First-principles data

When orthorhombic In1 Li5 Se4 in Pmmn is calculated with r²SCAN, the field gradient Vzz (In) is -4.26 ×10²¹ V/m², the field gradient's asymmetry (In) is 0.32, the quadrupole coupling size (In) is 79.6 MHz and the highest NQR line (In) is 13.2 MHz.

When cubic C1 Gd3 Sc1 in Pm-3m (on the lattice of Gd3ScO) is calculated with r²SCAN, the lowest optical phonon at the zone centre (negative if imaginary) is 58.15 cm⁻¹.

We ran r2SCAN with HSE06 band edges on a substitutional nitrogen impurity at the oxygen site (N_O) in orthorhombic In1 La3 O6 in Cmc21 (site 4a at 0 0.47 0.73, in the growth that favours it most) (remark: further charges may be stable) and found that its formation energy with Fermi level at valence band top (charge +3) is -1.77 eV, its formation energy with Fermi level at valence band top (charge +2) is -0.65 eV, its formation energy with Fermi level at valence band top (charge +1) is 0.90 eV, its formation energy with Fermi level at valence band top (charge 0) is 2.68 eV and its formation energy with Fermi level at valence band top (charge -1) is 4.79 eV.

We ran LDA on monoclinic F1 O1 Sr1 in C2/m and found that its mean electronic relative permittivity is 2.679 and its long-wavelength refractive index (mean over directions) is 1.637.

When Ag4O3 in I41/amd is calculated with HSE06, the calculated band gap is 1.16 eV.

We ran r2SCAN+rVV10 on the Hg–Mg antisite pair in rhombohedral ordered Mg0.5Hg0.5Se in R3m (charge: 0) and found that its energy to exchange two nearby atoms is -0.01 eV.

We ran r²SCAN on monoclinic Ag7 Al3 in C2/m and found that its volume is 16.5 Å³ per atom.

When hexagonal Ba1 O3 Pd1 in P63/mmc is calculated with r²SCAN, the hole mass (in the ab plane) is 5.9 m_e and the hole mass (along c) is 2.0 m_e.